Simulation summary

r2SCAN gives Pd3AgH4 [Fm-3m] a bulk modulus B of 132 GPa.

r2SCAN predicts that orthorhombic Y2ScZn [Imm2] has a bulk modulus B of 53 GPa.

r2SCAN gives orthorhombic NbCr2Si6 [C222] a bulk modulus B of 185 GPa.

r2SCAN predicts that Zr3IrPtAuZn3 [P-6] has a bulk modulus B of 153 GPa.

r2SCAN predicts that hexagonal Zr4TlC3 [P63/mmc] has a bulk modulus B of 159 GPa.

r2SCAN gives orthorhombic VAlGe [Fdd2] a bulk modulus B of 119 GPa.

r²SCAN+rVV10 gives trigonal Sr3TeSe2 [P-3m1] a bulk modulus B of 43 GPa.

r2SCAN gives Mn3MoO6 [R3] a bulk modulus B of 137 GPa.

r2SCAN predicts that Au3HSe2O8 [C2/m] has a bulk modulus B of 26 GPa.

HSE06 predicts that YPdHgGe2 [I-4m2] has a bulk modulus B of 99 GPa.

r2SCAN gives NaSn2Sb2 [C2/m] a bulk modulus B of 29 GPa.

r2SCAN gives orthorhombic MnScAlS4 [Imma] a bulk modulus B of 85 GPa.